formula & symmetry & theory & result \\
\hline
P2Se5 & C2/m & rev-vdW-DF2 & cell volume V (Z = 2) 322.5 Å³ \\
InGaSe2 (indium gallium selenide) & R3m & DFT (LDA) & volume of the unit cell (hexagonal axes) 309.3 Å³; number of formula units Z 3 \\
MgCrO3 (magnesium chromium oxide) & Pm-3m & CHGNet 0.3.0 (machine-learned potential) & volume of the unit cell 53.32 Å³; number of formula units Z 1 \\
intermetallic Co4PtPd2Ni3 & P4mm & DFT-PBEsol & volume of the conventional unit cell 118.7 Å³; number of formula units Z 1 \\